With r²SCAN, we obtain for SrPt2Ge2 in I4/mmm a theoretical band gap with spin-orbit coupling of 0.00 eV.

Calculations on chalcopyrite silver aluminium selenide with r²SCAN yield a theoretical band gap of 1.8 eV. In experiments on it, the band gap is 2.55 eV (chalcopyrite).

Calculations on NaLi3Ti2O6 in C2/m with r²SCAN yield an energy of formation of -2.8 eV per atom.

With r2SCAN+U, we obtain for lithium vanadium fluoride (Li2VF4) in Imma a volume of 11 Å³ per atom.